{"compound": "CaCu5-type lanthanum pentanickel", "method": "SCAN", "net moment [μB/formula unit]": 1.72}